WZnGa2 (I-4m2) was studied in optB88-vdW, where its volume of the unit cell equals 121.1 Å³, its number of atoms in the cell equals 8 and its volume per atom equals 15.14 Å³.
TaMoCo4 (F-43m) was studied in PBEsol, where its volume of the unit cell (24 atoms) equals 285.6 Å³ and its volume per atom equals 11.90 Å³.
Within r2SCAN, IrThSi (P4/nmm) is found to have a volume of the unit cell of 122.0 Å³, a number of atoms in the cell of 6 and a volume per atom of 20.33 Å³.
PtZr26P27 (Fm-3m) was studied in r2SCAN, where its volume of the unit cell (216 atoms) equals 3990 Å³ and its volume per atom equals 18.47 Å³.
In4Cu2Ag (R-3m) was studied in HSE06, where its volume of the unit cell (hexagonal axes) equals 445.4 Å³, its number of atoms in the cell equals 21 and its volume per atom equals 21.21 Å³.
Al3PtZr2 (R-3m) was studied in r2SCAN, where its volume of the unit cell (hexagonal axes, 18 atoms) equals 310.3 Å³.
CdZn2CoMg2 (C2/m) was studied in HSE06, where its volume of the unit cell equals 212.3 Å³, its number of atoms in the cell equals 12 and its volume per atom equals 17.69 Å³.
Ca3AsN (Pnma) was studied in r2SCAN+rVV10, where its volume of the unit cell (Z = 4) equals 422.4 Å³.